Calculated properties

Task: estimate the r2SCAN result for rhombohedral AgAl2GaSc4 (space group R-3m, no. 166).
Answer: volume-normalised absorption cross-section of a small spherical particle in water over 400–700 nm 16 μm²/μm³ and volume-normalised absorption cross-section of a small spherical particle in water over 700–1350 nm 4.5 μm²/μm³